DFT results

Within r2SCAN meta-GGA, NiPdGa (P4/nmm) is found to have a width of the energy range where the principal components of Re ε differ in sign of 0.00 eV and a mean ε2 over 800–2500 nm (interband only, no Drude term) of 23.
mercury(II) molybdate (C2/c) was studied in r²SCAN+D3(BJ), where its mean electronic dielectric constant ε_∞ equals 5.035 and its zero-frequency electronic refractive index (directional average) equals 2.244.
Within r²SCAN+rVV10, Ag2AuSnSe4 (I-42m) is found to have an Im ε_inter at ħω = 3 eV of 3.7 and an Im ε_inter at ħω = 5 eV of 6.1.
VRh4Pt (Cmmm) was studied in r2SCAN meta-GGA, where its number of electrons in occupied 3d states per V atom equals 3.7, its band center ε_3d − E_F of occupied V states equals -2.50 eV, its number of electrons in occupied 4d states per Rh atom equals 8.2, its band center ε_4d − E_F of occupied Rh states equals -2.99 eV, its number of electrons in occupied 5d states per Pt atom equals 8.8 and its band center ε_5d − E_F of occupied Pt states equals -4.45 eV.
NiAl(110) on Sr-ended SrHfO3(010) (orthorhombic perovskite structure) was studied in r²SCAN+rVV10 with HSE06 band edges, where its electron barrier height equals 2.50 eV.
Within r2SCAN meta-GGA, Ba3CaSb2O9 (C2/c) is found to have a percentage change in lattice constant a for a volume change of 1% of 0.39, an axial strain ε_b (%) at a volume strain of 1% of 0.35 and a percentage lattice strain Δc/c at 1% volume dilatation of 0.26.
Within r2SCAN meta-GGA, CaInAlS4 (Cmcm) is found to have an optical permittivity ε_opt of 4.68, an ionic dielectric constant of 5.18, a refractive index (RI) of 2.16, a refractive index anisotropy (Δn) of 0.138, a reflectance R (hν < E_g) of 0.135 and an optical polarizability of 22.3 Å³ per formula unit.
Within r2SCAN meta-GGA, Er3Au3Sb4 (I-43d) is found to have an elastic stiffness C11 of 147 GPa, an elastic stiffness C12 of 61.4 GPa and an elastic stiffness C44 of 44.1 GPa.